{"formula": "Cu₃AsSe₂S₂", "sg": "P4̄2m, no. 111", "case": "(2+2) SL", "xc": "mTASK", "density of states within about 0.4 eV of the Fermi level [states/eV per atom]": 0.338}
{"formula": "Ni₀.₂₅₄Rh₀.₇₄₆", "sg": "Fm3̄m, no. 225", "case": "random solid solution", "xc": "DFT (r2SCAN)", "mean sizes of spin moments in atomic spheres (Rh) [μB]": 0.36, "mean sizes of spin moments in atomic spheres (Ni) [μB]": 0.94}
{"formula": "SrIrZn2", "sg": "R3m", "xc": "DFT (r2SCAN)", "permittivity at 633 nm (ε1)": -8.8, "permittivity at 633 nm (ε2)": 16}
{"formula": "LiBa₂AlGe₂", "sg": "Ibam, no. 72", "xc": "DFT (r2SCAN)", "quadrupole coupling size (Ba) [MHz]": 23.4, "highest NQR line (Ba) [MHz]": 12.7, "field gradient Vzz (Al) [×10²¹ V/m²]": 0.82, "field gradient's asymmetry (Al)": 0.73, "quadrupole coupling size (Al) [MHz]": 2.89, "highest NQR line (Al) [MHz]": 0.800}
{"formula": "YSc₅AlN₇", "sg": "Cm, no. 8", "case": "neutral missing N atom (V(N)) (site 1 of 7), 28-atom cell, chemical potentials of the pure elements", "xc": "MS1", "remark": "doubtful: it includes the strain energy of another functional's geometry", "formation energy [eV]": 3.90}
{"formula": "Zr₃Ir₂CuGa₂Al", "sg": "Amm2, no. 38", "xc": "DFT (r2SCAN)", "elastic constant (C11) [GPa]": 201, "elastic constant (C12) [GPa]": 131, "elastic constant (C13) [GPa]": 133, "elastic constant (C22) [GPa]": 268, "elastic constant (C23) [GPa]": 98.6, "elastic constant (C33) [GPa]": 269}
{"formula": "Sr2EuI6", "sg": "C2/m", "xc": "r2SCAN+rVV10 shifted to the HSE06 gap", "onset of direct absorption at 1 per μm [eV]": 3.36, "calculated onset above band gap [eV]": 0.08, "onset of direct absorption at 10 per μm [eV]": 6.74, "direct absorption at 589 nm [per μm]": 0.00, "efficiency of an ideal solar cell 0.5 μm thick by direct absorption [%]": 1.9}
{"formula": "Ti₅Ta₂Nb₂", "sg": "P1̄, no. 2", "xc": "DFT (r2SCAN)", "states at the Fermi level [per eV per atom]": 1.27}
{"formula": "K₂LiCrF₆", "sg": "Fm3̄m, no. 225", "case": "Pt replacing Cr (Pt(Cr)), 1-in-4 replacement", "xc": "DFT (r2SCAN)", "largest spin moment on one atom [μB]": 2.841}
{"formula": "LiEuTiO₄", "sg": "Pbcm, no. 57", "xc": "DFT (r2SCAN)", "electrons per atom (filled shells, O 2p)": 4.9, "band centre from the valence band top (filled shells, O 2p) [eV]": -2.78}
{"formula": "Ca3MnBr8", "sg": "R-3m", "xc": "hybrid DFT (HSE06)", "calculated band gap [eV]": 4.76}
{"formula": "CrMoF₆", "sg": "R3̄, no. 148", "case": "for T = 300 K", "xc": "r2SCAN+U", "frequency below which heat is carried in 100 nm grains (50%) [cm-1]": 81, "frequency below which heat is carried in 100 nm grains (90%) [cm-1]": 226}